First-principles data

Within DFT-r2SCAN, SrN in P-62m is found to have a volume of the conventional unit cell of 209.4 Å³ and a number of atoms in the cell of 12. Ir2La in Fd-3m was studied in B3LYP, where its volume of the conventional unit cell (Z = 8) equals 475.0 Å³ and its volume per atom equals 19.79 Å³. Au2Br7Rb in C2 was studied in r²SCAN+rVV10, where its volume of the conventional unit cell equals 654.4 Å³ and its number of formula units Z equals 2. Within r²SCAN+D3(BJ), Al8LuZr3 in P3m1 is found to have a volume of the conventional unit cell (12 atoms) of 211.6 Å³.